At the r2SCAN level, MnPd4 in No. 87 shows a rms displacement along one axis at 0 K (Mn) of 0.045 Å and a rms displacement along one axis at 0 K (Pd) of 0.036 Å.